First-principles data

* LaHgHfP3 in P21/m: HSE06 cell volume per atom 21.7 A^3/atom
* monoclinic Ti3Ru5P4 in Pm, monoclinic: r²SCAN cell volume per atom 13.5 A^3/atom